Crystal & Space group & Theory & Formation energy [eV per atom] \\
\hline
TiRuAs & P-62m & OFR2 & -0.72 \\